| crystal | space group | theory | remark | result |
|---|---|---|---|---|
| AsOTa | #14 | MACE-MPA-0 (machine-learned potential) | - | volume of the unit cell (Z = 4) 190.2 Å³ |
| HfPdPtZn | #119 | BLYP | - | unit cell volume (Z = 2) 137.3 Å³ |
| Cd2AuZn3 | R-3m | r²SCAN | - | volume of the conventional unit cell (hexagonal axes) 307.1 Å³; number of formula units Z 3 |
| FLuSe | #129 | GGA-PBEsol | - | unit-cell volume 98.29 Å³; number of formula units Z 2 |
| Pb3Si3Sn2 | #160 | PET-OMAD-S (machine-learned potential) | - | unit cell volume (hexagonal axes, 24 atoms) 739.3 Å³ |
| CsPdAgAs2 | P21/m | r²SCAN | - | cell volume (Z = 2) 296.1 Å³; volume per atom 29.61 Å³ |
| CoMo | #187 | MACE-MPA-0 (machine-learned potential) | - | volume of the unit cell (Z = 1) 26.25 Å³; volume per atom 13.12 Å³ |
| Ge2Ni2Sr | #69 | GGA-PBEsol | doubtful: it relaxed to a cell whose proportions differ from the given one's by over 8% | cell volume 346.3 Å³; number of formula units Z 4 |
| copper indium oxide | #160 | GGA-PBE | - | cell volume V (hexagonal axes, 12 atoms) 171.7 Å³ |
| thallium thiogallate | #187 | PBE+D3(BJ) | - | unit cell volume 196.3 Å³; number of atoms in the cell 8 |
| BGaPSb | #156 | LDA | - | cell volume V (Z = 1) 74.46 Å³; volume per atom 18.62 Å³ |
| Cu2Sb | P63/mmc | r²SCAN | - | volume of the unit cell (6 atoms) 100.2 Å³ |
| F5NaRbSc | #15 | r²SCAN | - | unit cell volume (Z = 4) 547.8 Å³ |
| La2Cu2I | P-6m2 | PET-OMat-S (machine-learned potential) | - | conventional cell volume (5 atoms) 138.7 Å³; volume per atom 27.74 Å³ |
| La2SbTe | #166 | SevenNet-l3i5 (machine-learned potential) | - | cell volume (hexagonal axes, Z = 3) 420.6 Å³; volume per atom 35.05 Å³ |
| CaPd2Pr2 | #12 | r²SCAN | - | unit cell volume 544.0 Å³; number of formula units Z 4 |
| Hg4Se4TeZn | #119 | GGA-PBEsol | - | volume of the conventional unit cell (20 atoms) 569.7 Å³; volume per atom 28.48 Å³ |
| WRhPtPd | P4mm | PET-OMat-S (machine-learned potential) | - | unit cell volume (4 atoms) 61.00 Å³ |
| PbSi5 | P3m1 | MS2 | - | volume of the conventional unit cell (Z = 1) 136.2 Å³; volume per atom 22.70 Å³ |
| Al3Sb4Y | #25 | r²SCAN | - | volume of the conventional unit cell 244.6 Å³; number of formula units Z 1 |
| Ni4Pd | Immm | HSE | doubtful: the cell isn't fully relaxed | unit-cell volume (Z = 2) 125.1 Å³ |
| B1 lithium chloride | - | PET-MAD-S 1.6 (machine-learned potential) | - | unit-cell volume (8 atoms) 134.2 Å³ |
| diiron trioxide | #44 | GGA-PBE | - | conventional cell volume 159.6 Å³; number of atoms in the cell 10; volume per atom 15.96 Å³ |
| Bi2SnTe4 | #119 | GGA-PBEsol | - | volume of the conventional unit cell (Z = 2) 476.2 Å³ |
| cubic dimagnesium silicide | - | GGA-PBEsol | - | conventional cell volume (Z = 4) 252.9 Å³ |
| HfSb | #198 | r²SCAN | - | cell volume (8 atoms) 176.6 Å³; volume per atom 22.08 Å³ |
| KPbTaSe4 | P21/m | r2SCAN+rVV10 | - | unit-cell volume 431.8 Å³; number of atoms in the cell 14; volume per atom 30.84 Å³ |
| AlGaSb2 | #156 | PET-MAD-S 1.6 (machine-learned potential) | - | volume of the conventional unit cell 116.9 Å³; number of formula units Z 1 |
| Ti2TaFe | P4/mmm | r2SCAN+rVV10 | - | volume of the unit cell 60.05 Å³; number of atoms in the cell 4; volume per atom 15.01 Å³ |
| α-sodium tetrathioantimonate | - | r2SCANh | - | unit cell volume 372.3 Å³; number of formula units Z 2; volume per atom 23.27 Å³ |
| MgNi3PdPt4 | #42 | MACE-MPA-0 (machine-learned potential) | - | volume of the unit cell 509.8 Å³; number of atoms in the cell 36; volume per atom 14.16 Å³ |
| B5N4Sb | #82 | GFN1-xTB (tight binding) | - | unit cell volume 157.5 Å³; number of atoms in the cell 20 |